We ran r2SCAN+rVV10 on CaCuScTe3 in No. 11 and found that its E_above_hull is 10 meV atom⁻¹, its cohesive energy of the solid is 4.26 eV per atom, its calculated density is 5.47 g/cm3 and its ΔEf with SOC is -1.240 eV per atom.
When Y3AsTe2 in No. 12 is calculated with r2SCAN+rVV10, the average QTAIM charge of Y is 1.69 e, the average QTAIM charge of As is -2.10 e and the average QTAIM charge of Te is -1.49 e.